{"compound": "Cl8 Fe2 K1 Na1", "space_group": "C2/m", "method": "HSE06 hybrid DFT", "calculated band gap [eV]": 3.67}
{"compound": "Ba1 La1 O9 Si3 Tl1", "space_group": "P-1", "method": "HSE06 hybrid DFT", "calculated band gap [eV]": 4.94}
{"compound": "K3Tl3PbBr8", "space_group": "R-3m", "method": "HSE06 hybrid DFT", "calculated band gap [eV]": 4.19}
{"compound": "Ga2 In1 Te3", "space_group": "C2/m", "method": "DD-r2SCANH with spin-orbit coupling", "calculated band gap [eV]": 1.72}